Calculated properties

- BaIrAsO6 (No. 149): HISS unit-cell volume 127.2 Å³, number of formula units Z 1
- Ta3Ir2NiZnAl2 (Amm2): GGA-PBEsol unit-cell volume 267.4 Å³, number of formula units Z 2
- CsCa2O6I (No. 146): GGA-PBEsol cell volume (hexagonal axes, 30 atoms) 478.8 Å³
- zinc-blende Si0.5Ge0.5 (No. 216): TM cell volume 168.2 Å³, number of atoms in the cell 8
- Mn3P2 (No. 12): r2SCAN+rVV10 unit-cell volume (Z = 4) 267.0 Å³
- Lu6RhBi2 (P-62m): r²SCAN cell volume V (9 atoms) 235.4 Å³, volume per atom 26.16 Å³
- Sn3GeSe4 (No. 74): GGA-PBEsol unit-cell volume 805.0 Å³, number of formula units Z 4
- WPd3Cu2 (No. 123): r²SCAN cell volume V 83.09 Å³, number of formula units Z 1, volume per atom 13.85 Å³
- α-Mg2SiO4: PET-OMat-S (machine-learned potential) unit cell volume (Z = 4) 299.5 Å³, volume per atom 10.70 Å³
- Zr4GaSnC2 (P-6m2): r²SCAN cell volume V (8 atoms) 140.3 Å³
- LaOI (P4/nmm): DFT-LDA unit cell volume (Z = 2) 147.6 Å³, volume per atom 24.60 Å³
- Ti3Ge (No. 63): PET-OMat-S (machine-learned potential) unit cell volume 257.5 Å³, number of atoms in the cell 16, volume per atom 16.09 Å³
- YAg2Sn (No. 225): PET-OMAD-S (machine-learned potential) cell volume 329.6 Å³, number of atoms in the cell 16
- Y3GaAl3N7 (No. 8): r²SCAN cell volume 377.9 Å³, number of atoms in the cell 28
- WCrN2 (No. 156): GGA-PBEsol (remark: doubtful) unit cell volume 72.50 Å³, number of formula units Z 2
- ZnGa2SnAs4 (No. 121): r²SCAN unit cell volume (16 atoms) 384.3 Å³, volume per atom 24.02 Å³
- TmAu3 (No. 59): r2SCAN+D3 cell volume 150.3 Å³, number of atoms in the cell 8
- Zn3SnO (No. 221): r²SCAN volume of the conventional unit cell 78.38 Å³, number of formula units Z 1
- MgLaZnIn (No. 216): r²SCAN unit cell volume (Z = 4) 392.6 Å³
- Sn6Ge3PbSi2 (No. 5): GGA-PBE unit-cell volume 739.4 Å³, number of formula units Z 2, volume per atom 30.81 Å³
- ZnAl2GeN4 (Pm): PET-OMat-S (machine-learned potential) unit-cell volume 89.66 Å³, number of atoms in the cell 8
- ZrWGe2Si2 (No. 38): GGA-PBE unit-cell volume (Z = 2) 190.9 Å³
- BeCd2SeTe2 (No. 44): r²SCAN unit-cell volume 342.2 Å³, number of formula units Z 2
- rock-salt GdN: PET-OMat-S (machine-learned potential) cell volume 124.2 Å³, number of atoms in the cell 8